Computed values

According to r2SCAN+rVV10, silicon diselenide (space group I-42d, #122) (calculated at 300 K) has a median MFP of heat-carrying phonons of 36 nm, a median group speed of heat-conducting phonon modes of 1.8 km s⁻¹ and a median relaxation time τ of the heat carriers of 19 ps.

At the r²SCAN level, Cu3AsS4 (space group Pmn21) (at 300 K) shows a median MFP of heat-carrying phonons of 100 nm, a median group speed of heat-conducting phonon modes of 2.5 km s⁻¹ and a median relaxation time τ of the heat carriers of 32 ps.

According to r²SCAN, lithium thiogallate (space group Pna21, #33) (calculated at 300 K) has a median MFP of heat-carrying phonons of 100 nm, a median group speed of heat-conducting phonon modes of 2.4 km s⁻¹ and a median relaxation time τ of the heat carriers of 37 ps.

At the r2SCAN+U level, Mn1 Nd2 Ni1 O6 (space group P21/c, #14) (calculated at 600 K) shows a median MFP of heat-carrying phonons of 31 nm, a median group speed of heat-conducting phonon modes of 3.0 km s⁻¹ and a median relaxation time τ of the heat carriers of 7.6 ps.

At the r2SCAN+rVV10 level, As2 Cd1 Sr2 (space group Cmc21, #36) (calculated at 600 K) shows a median MFP of heat-carrying phonons of 16 nm, a median group speed of heat-conducting phonon modes of 2.0 km s⁻¹ and a median relaxation time τ of the heat carriers of 6.3 ps.

At the r²SCAN level, Ag1 Au1 O4 Sr2 (space group C2/m, #12) (calculated at 600 K) shows a median MFP of heat-carrying phonons of 10 nm, a median group speed of heat-conducting phonon modes of 2.0 km s⁻¹ and a median relaxation time τ of the heat carriers of 5.8 ps.

According to r²SCAN, O6 Sr1 W1 Zr1 (space group P-31c, #163) (calculated at 300 K) has a median MFP of heat-carrying phonons of 18 nm, a median group speed of heat-conducting phonon modes of 2.4 km s⁻¹ and a median relaxation time τ of the heat carriers of 6.9 ps.

At the r²SCAN level, manganese gallium selenide (space group I-4, #82) (calculated at 300 K) shows a median MFP of heat-carrying phonons of 89 nm, a median group speed of heat-conducting phonon modes of 2.0 km s⁻¹ and a median relaxation time τ of the heat carriers of 40 ps.

At the r2SCAN+rVV10 level, NbS3-HP (space group P21/m) (at 600 K) shows a median MFP of heat-carrying phonons of 23 nm, a median group speed of heat-conducting phonon modes of 2.6 km s⁻¹ and a median relaxation time τ of the heat carriers of 7.4 ps.

According to r²SCAN, O11 Pb1 Ta4 (space group R32, #155) (calculated at 300 K) has a median MFP of heat-carrying phonons of 4.9 nm, a median group speed of heat-conducting phonon modes of 2.4 km s⁻¹ and a median relaxation time τ of the heat carriers of 2.2 ps.

According to r2SCAN+rVV10, As1 Na1 Sr1 (space group P-62m, #189) (calculated at 600 K) has a median MFP of heat-carrying phonons of 10 nm, a median group speed of heat-conducting phonon modes of 2.4 km s⁻¹ and a median relaxation time τ of the heat carriers of 4.3 ps.

At the r²SCAN level, Eu1 F1 Mn1 Sb1 (space group P4/nmm, #129) (calculated at 300 K) shows a median MFP of heat-carrying phonons of 17 nm, a median group speed of heat-conducting phonon modes of 1.7 km s⁻¹ and a median relaxation time τ of the heat carriers of 9.9 ps.